With r2SCAN+D3(BJ), we obtain for Sn$_{2}$TiS$_{2}$Se$_{4}$ (P$\bar{3}$m1, no. 164) a volume of the conventional unit cell of 215.5 Å³ and a number of atoms in the cell of 9.

Calculations on GeSbTe (P$\bar{3}$m1, no. 164) with r2SCAN+rVV10 yield a unit-cell volume of 174.7 Å³ and a number of atoms in the cell of 6.

With r2SCAN, we obtain for Nb$_{8}$Co$_{2}$RhSb$_{4}$ (I$\bar{4}$2m, no. 121) a cell volume of 540.0 Å³ and a number of atoms in the cell of 30.

Calculations on Fe$_{5}$Si (C2/m, no. 12) with r2SCAN yield a unit-cell volume of 138.5 Å³ and a number of atoms in the cell of 12.

Calculations on YGaTeO$_{6}$ (P312, no. 149) with HSE06 yield a unit cell volume (Z = 1) of 109.8 Å³.

With rMS-RPBEl, we obtain for WNi$_{2}$Pd$_{2}$ (Cm, no. 8) a unit cell volume of 131.4 Å³ and a number of atoms in the cell of 10.

With r2SCAN, we obtain for tetragonal PbTiO$_{3}$ a unit cell volume of 65.40 Å³ and a number of formula units Z of 1.

With PBEsol, we obtain for Ti$_{4}$FeCo$_{3}$ (Im$\bar{3}$m, no. 229) a unit cell volume (Z = 2) of 201.3 Å³ and a volume per atom of 12.58 Å³.

With optPBE-vdW, we obtain for Ba$_{2}$Zn$_{3}$ (C2/m, no. 12) a unit cell volume of 304.0 Å³, a number of atoms in the cell of 10 and a volume per atom of 30.40 Å³.

Calculations on CoAlGe (Pnma, no. 62) with PBEsol yield a unit cell volume of 169.5 Å³ and a number of atoms in the cell of 12.

With r2SCAN+U, we obtain for NaCa$_{5}$Fe$_{4}$O$_{10}$ (C2, no. 5) a conventional cell volume (40 atoms) of 478.4 Å³.

With PBEsol, we obtain for Ni$_{2}$AuIn$_{2}$ (P3m1, no. 156) a unit-cell volume of 82.93 Å³ and a number of atoms in the cell of 5.

With r2SCAN, we obtain for Sn$_{2}$C$_{5}$Si (Pmm2, no. 25) a volume of the unit cell (Z = 1) of 104.4 Å³.

With r2SCAN, we obtain for chalcopyrite AgGaTe$_{2}$ a unit cell volume (16 atoms) of 488.2 Å³.

Calculations on CaMgO$_{2}$ (P4/nmm, no. 129) with SevenNet-l3i5 (machine-learned potential) yield a volume of the unit cell of 105.4 Å³ and a number of atoms in the cell of 8.

Calculations on Li2IrO3 (P21/m) with r2SCAN yield a volume of the unit cell (Z = 4) of 213.1 Å³.

With r2SCAN+rVV10, we obtain for Zn$_{5}$SeS$_{4}$ (I$\bar{4}$m2, no. 119) a conventional cell volume of 399.8 Å³ and a number of atoms in the cell of 20.

Calculations on Ag$_{4}$Ge (P4/nbm, no. 125) with HSEsol yield a cell volume of 176.5 Å³, a number of formula units Z of 2 and a volume per atom of 17.65 Å³.

With HSE06+D3, we obtain for Ti$_{6}$TeS$_{14}$ (R$\bar{3}$, no. 148) a cell volume V (hexagonal axes, 63 atoms) of 1301 Å³.

With r2SCAN, we obtain for TiMoMnAl (F$\bar{4}$3m, no. 216) a cell volume V of 240.0 Å³ and a number of formula units Z of 4.

With PET-OMat-S (machine-learned potential), we obtain for SrPb3V2O8 (Amm2) a unit cell volume (Z = 2) of 399.7 Å³ and a volume per atom of 14.27 Å³.

With PBEsol, we obtain for Rb$_{2}$SeCl$_{4}$I$_{2}$ (I4/m, no. 87) a cell volume V (18 atoms) of 578.8 Å³ and a volume per atom of 32.16 Å³.

Calculations on RbAuSe (Cmcm, no. 63) with PBE yield a volume of the unit cell (Z = 4) of 426.5 Å³ and a volume per atom of 35.54 Å³.

Calculations on PbSnTe$_{2}$ (P4/mmm, no. 123) with SevenNet-0 (machine-learned potential) yield a unit-cell volume of 137.1 Å³, a number of atoms in the cell of 4 and a volume per atom of 34.29 Å³.